First-principles data

Crystal, Symmetry, Method, Remark, Result
Gd5C6Cl3, C2/m, r²SCAN, -, net moment per formula unit 0.11 μB
hexagonal InZr3N2, P63/mmc, r²SCAN, -, total magnetic moment per formula unit 0.00 μB
tetragonal BaCaTi2O5, P4/mmm, r2SCAN+U, the magnetic order is undecided, magnetic moment 0.00 μB/formula unit
tetragonal Ba3Ti2S6, I4/mmm, HSE06, -, total magnetic moment 0.00 μB per formula unit
triclinic Li4Ge5O12, P-1, r2SCAN+rVV10, -, net moment per formula unit 0.00 μB
orthorhombic Sc6Mn2Sb, Immm, r²SCAN, -, magnetic moment per formula unit 0.00 μB
Mn2IrCo2PdGa2, P-4m2, r²SCAN, another spin order may be lower, total magnetic moment per formula unit 9.55 μB
W2Tc3, P42/mnm, r²SCAN, -, total magnetic moment 0.00 μB/formula unit